Simulation summary

## CuF₆LiSe₂Sr₄ [P4̄m2, no. 115]
r²SCAN results
unit cell volume: 244.7 Å³
number of atoms in the cell: 14
volume per atom: 17.48 Å³

## C₅Ta₃TiV [I4mm, no. 107]
GGA-PBE results
unit-cell volume (Z = 2): 213.5 Å³

## Ti2TaZn [P4/mmm]
r²SCAN results
volume of the conventional unit cell: 67.16 Å³
number of formula units Z: 1

## Br₅CuSrTl₂ [Cmc2₁, no. 36]
r²SCAN+rVV10 results
cell volume V (Z = 4): 1111 Å³